compound; space group; theory; result
YCl3; Pmmn; rev-vdW-DF2; cell volume (8 atoms) 214.7 Å³
MoSe2 (molybdenum(IV) selenide); #136; TM; "cell volume (6 atoms) 126.3 Å³; volume per atom 21.06 Å³"
Fe3Zn10; #42; r2SCAN; "cell volume 1411 Å³; number of formula units Z 8"
ZrNb3WC5; #160; PBEsol; "cell volume (hexagonal axes) 334.3 Å³; number of atoms in the cell 30"
BaScIn2O6; #148; PBEsol; cell volume (hexagonal axes, Z = 3) 457.6 Å³
tetragonal thallium indium selenide; #140; PBEsol; "cell volume 434.7 Å³; number of formula units Z 4"
PdAu4Cu3Sn4; #12; r2SCAN; cell volume (Z = 2) 439.4 Å³
Ti5NbAl2C4; P3m1; MS-B86bl; "cell volume 154.6 Å³; number of atoms in the cell 12"
C40 NbSi2; P6222; HSEsol; "cell volume (Z = 3) 127.8 Å³; volume per atom 14.20 Å³"
In2GaAlO6; #8; MACE-MPA-0 (machine-learned potential); "cell volume 240.2 Å³; number of formula units Z 2; volume per atom 12.01 Å³"
Ba2AgAl4Si3; #115; r2SCAN; cell volume (Z = 1) 220.6 Å³
BaBeSiO4; P63; r2SCAN; "cell volume (Z = 2) 181.7 Å³; volume per atom 12.98 Å³"